Q: What does r2SCAN+rVV10 give for SnP2S6 (R3, #146)?
A: The cell volume (hexagonal axes) is 610.7 Å³ and the number of formula units Z is 3.

Task: estimate the LDA result for AlAgIrNb (F-43m, #216).
Answer: volume of the conventional unit cell 245.4 Å³ and number of atoms in the cell 16

Task: estimate the r2SCAN+rVV10 result for ThCu2P2 (P-3m1).
Answer: unit cell volume 89.40 Å³ and number of atoms in the cell 5

Task: estimate the PBEsol result for PdCoSi (Pm).
Answer: unit cell volume 146.8 Å³ and number of formula units Z 4